zinc oxide (ZnO) in F-43m, uniaxial [110] strain of +2.4%, laterally clamped / HSE06@PBE / computed direct band gap: 2.378 eV; vs measured: unstrained ZnO (zinc blende, F-43m): band gap 3.27 eV
ordered WSe1.5S0.5 in Cm, isolated sheet, 1-layer / PBE+D3(BJ) / cleavage energy: 0.56 J m-2
intermetallic ThCuBi in P63/mmc / r²SCAN+rVV10 / cell volume per atom: 24.3 Å3/atom
L12 Ag3Au in Pm-3m / PET-OMAD-S (machine-learned potential) / polycrystalline shear modulus in the Voigt-Reuss-Hill approximation: 41.59 GPa / modulus of elasticity (Hill average): 112.1 GPa / C11: 161.5 GPa / C12: 103.4 GPa / C44: 52.93 GPa / ν_VRH: 0.348
Sb2C6AsF9 in P1 / r²SCAN+rVV10 / incompressibility: 54 GPa
cobalt lead phosphide (Co2PbP2) in I4/mmm / r2SCAN meta-GGA (remark: the magnetic order is undecided) / maximum on-site magnetic moment: 0.51 μ_B / μ_0M: 0.00 T / modulus of the electron spin polarization P(E_F): 0.0 % / ferromagnetic stabilization energy relative to the lowest competing magnetic order: -3.7 meV per magnetic atom
ZrCl4 in P2/c, +2.4% biaxial strain in the (010) plane, other dimensions held / PBE+D3(BJ) / low-frequency dielectric constant: 5.9
Heusler LiPd2Ge in Fm-3m, -3% [001] uniaxial strain / GGA-PBEsol / product of resistivity and electron mean free path in the ab plane: 7.511 10⁻¹⁶ Ω m² / ρλ along the c-axis: 8.701 10⁻¹⁶ Ω m² / uniaxial normal stress (compression negative): -0.051 GPa
WMoO6 in P21, -3% biaxial strain in the (001) plane / rSCAN / computed band-gap energy: 1.25 eV
yttrium thallium bromide (YTlBr4) in Cmmm, +0.75% [001] uniaxial strain / GGA-PBEsol / energy relative to the unstrained structure: 0.151 meV atom⁻¹ / uniaxial normal stress (compression negative): 0.195 GPa
Y2AlN3 in P-3m1 / PBE+rVV10L / cell volume per atom: 12.5 Å3/atom
Ca2MgMn2As2O2 in R-3m / r2SCAN meta-GGA / maximum on-site magnetic moment: 3.62 μ_B / μ_0M: 0.00 T / modulus of the electron spin polarization P(E_F): 0.0 % / ferromagnetic stabilization energy relative to the lowest competing magnetic order: -237 meV per magnetic atom